Calculated properties

| crystal | space group | system | theory | remark | result |
|---|---|---|---|---|---|
| FePd6Pt2 | P42/mnm | - | r2SCAN | - | electric field gradient Vzz at Fe 1.47 ×10²¹ V/m²; EFG asymmetry parameter η at the Fe site 0.12 |
| triclinic C28H46Li2N4 | P-1, triclinic | - | r²SCAN+rVV10 | - | me* (4° from [110]) 16 mₑ |
| tetragonal MnMg3O4 | I4/mmm, tetragonal | - | r²SCAN+U | - | m* of holes parallel to the (001) plane 1.5 mₑ |
| rhombohedral double perovskite TaBiBa2O6 | - | Cl-for-O substitution, 1 in 24 | r2SCAN | - | a-axis lattice constant 6.156 angstrom; c-axis length 15.19 angstrom; mean dopant–nearest-neighbour distance 2.590 angstrom; relative change in volume per atom 5.671 % |
| orthorhombic AuPt4 | Immm, orthorhombic | - | r2SCAN | - | occupation n_5d per Pt atom 9.0; Pt 5d-band center vs. EF (occupied states) -3.15 eV; occupation n_5d per Au atom 9.7; Au 5d-band center vs. EF (occupied states) -4.37 eV |
| monoclinic Ga2PtRh3 | P2/m, monoclinic | - | r2SCAN | - | C_abs/V of a small sphere in water (400–700 nm) 15 μm²/μm³; C_abs/V of a small sphere in water (700–1350 nm) 4.4 μm²/μm³ |
| KHg2PdBr8 | P-1 | - | r²SCAN+rVV10 | - | θCW -42 K |
| Mg2ZnAs2 | P3m1 | - | r2SCAN | signs depend on the cell's orientation | bare electronic contribution to r33 -0.92 pm/V; bare electronic contribution to r22 -0.38 pm/V; bare electronic contribution to r51 -0.09 pm/V; bare electronic contribution to r13 -0.09 pm/V |
| orthorhombic Ga5Pd2Ba | Immm, orthorhombic | - | r2SCAN | - | worst-axis resistivity scaling figure of merit ρ0 × λ 23.0 ×10⁻¹⁶ Ω m² |
| monoclinic SiSeS | P2/m, monoclinic | - | rVV10 | - | calculated min. direct gap 0.693 eV |
| pyrite cobalt disulfide | - | - | r2SCAN | - | square root of the per-axis mean-square displacement (MSD) of Co at 0 K 0.039 angstrom; square root of the per-axis mean-square displacement (MSD) of S at 0 K 0.045 angstrom |
| monoclinic Np3Cs4Si4O17 | C2/m, monoclinic | - | r2SCAN | - | electron density-of-states effective mass 6.3 mₑ; conduction band effective density of states Nc at room temperature 4e+20 cm⁻³; E(next same-spin CB) − E(lowest CB) 0.78 eV; hole eff. mass 27 mₑ; density-of-states mass md* for holes 9.5 mₑ; effective density of states in the valence band at room temperature 7.4e+20 cm⁻³ |
| rhombohedral Pt2KS3 | R-3m, rhombohedral | - | r²SCAN with spin–orbit coupling | The undoped crystal's own electrons and holes change the coefficient by 10 μV/K or more up to 10¹⁸ per cm³ at 900 K, and the second set's often at heavier doping and lower temperature too. Those values hang on the gap, and on giving electrons and holes the same relaxation time. r2SCAN usually makes a gap too narrow. HSE06 gives these bands a gap of 2.03 eV | number density of carriers of each sign without doping at 900 K 1.3e+17 cm⁻³ |
| orthorhombic NiMgO3 | Pnma, orthorhombic | - | r²SCAN with spin–orbit coupling | - | valence-band spin splitting 0.00 meV; spin-splitting coefficient αVB 0.00 eV Å; spin splitting of the conduction band 0.00 meV; spin-splitting parameter α of the conduction band 0.00 eV Å |
| monoclinic NiPtSe4 | P2/m, monoclinic | on the lattice of PtNiS4 | rVV10 | - | minimum optical phonon frequency ω_min at the Γ point (imaginary modes negative) 105.5 cm^-1 |
| hexagonal SnV4SiC2 | P-6m2, hexagonal | - | r2SCAN | - | plasma energy ħω_p 3.43 eV; vF,rms 2.97 ×10⁵ m/s; ρλ 14.4 ×10⁻¹⁶ Ω m²; lowest plasma frequency ωp 2.19 eV; maximum plasma frequency 3.91 eV; product of resistivity and electron mean free path along the most favourable axis 11.2 ×10⁻¹⁶ Ω m² |
| orthorhombic Si3C2 | Pnna, orthorhombic | - | r2SCAN | - | calculated density 2.88 g/cm³; E_hull (compound itself excluded from the hull) 163 meV atom⁻¹; cohesive energy 5.92 eV/atom |
| monoclinic Pd2MgCa8 | C2/m, monoclinic | - | r2SCAN | elastically unstable | elastic stiffness constant C46 1.5 GPa |
| Sr2LaFeO6 | Fm-3m | on the lattice of Ba2LaFeO6 | r2SCAN | doubtful: two programs disagree under PBEsol | minimum optical phonon frequency ω_min at the Γ point (imaginary modes negative) -145.1 cm^-1 |
| tetragonal InCo4Yb7Ge12 | P4/m, tetragonal | - | r2SCAN | - | Ge 4p contribution to N(EF) in states per eV per Ge atom 0.30 |
| triclinic Ge7Si25 | P1, triclinic | holes | HSE06 with spin–orbit coupling | - | maximum power factor per unit relaxation time (PF/τ) at room temperature 13 ×10¹⁰ W/(m K² s); maximum power factor per unit relaxation time (PF/τ) at 600 K 37 ×10¹⁰ W/(m K² s); maximum power factor per unit relaxation time (PF/τ) at 900 K 63 ×10¹⁰ W/(m K² s) |
| tetragonal Zn2HgCdTe4 | I-4, tetragonal | - | Stillinger-Weber (force field) | - | B0 48 GPa |
| cubic Rh3Mn | Pm-3m, cubic | - | r2SCAN | - | electric field gradient Vzz at Mn -0.79 ×10²¹ V/m²; EFG asymmetry parameter η at the Mn site 0.00; unsigned quadrupole coupling constant (QCC) of Mn 6.30 MHz; maximum manganese nuclear quadrupole resonance (NQR) frequency 1.89 MHz; electric field gradient Vzz at Rh -1.14 ×10²¹ V/m²; EFG asymmetry parameter η at the Rh site 0.00 |
| monoclinic Na2Y(CO3)2(OH) | C2/c, monoclinic | - | r²SCAN+rVV10 | - | atomic volume 11.2 Å³ per atom |
| orthorhombic CoHfP | Pnma, orthorhombic | - | r²SCAN+rVV10 | - | formation energy -1.13 eV/atom |
| monoclinic CuMgY | C2/m, monoclinic | - | r2SCAN | - | elastic stiffness constant C11 80.9 GPa; elastic stiffness constant C12 55.4 GPa; elastic stiffness constant C13 37.5 GPa; elastic stiffness constant C22 69.1 GPa; elastic stiffness constant C23 57.7 GPa; elastic stiffness constant C33 81.9 GPa |
| LaW2Si2C | P4/mmm | - | r2SCAN | - | atomic volume 16.4 Å³ per atom |
| orthorhombic CuIrY | Imma, orthorhombic | - | r²SCAN+rVV10 | - | B0 159 GPa |
| Sr3US6 | R-3c | - | r²SCAN+rVV10 | - | electron density-of-states effective mass 21 mₑ; conduction band effective density of states Nc at room temperature 2.5e+21 cm⁻³; energy separation to the next conduction band 0.00 eV; hole eff. mass 1.3 mₑ; density-of-states mass md* for holes 2.6 mₑ; effective density of states in the valence band at room temperature 1.1e+20 cm⁻³ |
| orthorhombic Ti3B4 | Immm, orthorhombic | (101) surface plane, outermost layer a half-occupied layer of B, subsurface Ti and B and, on the other side, outermost layer a half-occupied layer of B, subsurface Ti | r2SCAN | - | average surface formation energy 3.80 J m-2; average isotropic surface stress (positive = tensile) 2.8 N/m |
| tetragonal Zn2Ir4TiHf | P4/mmm, tetragonal | - | PET-OMat-S (machine-learned potential) | - | minimum optical phonon frequency ω_min at the Γ point (imaginary modes negative) 90.73 cm^-1 |
| cubic Cu3LiK4F12 | Im-3m, cubic | - | r2SCAN | - | electron density-of-states effective mass 1.2 mₑ; conduction band effective density of states Nc at room temperature 3.2e+19 cm⁻³; E(next same-spin CB) − E(lowest CB) 0.40 eV; hole eff. mass 0.73 mₑ; density-of-states mass md* for holes 4.0 mₑ; effective density of states in the valence band at room temperature 2e+20 cm⁻³ |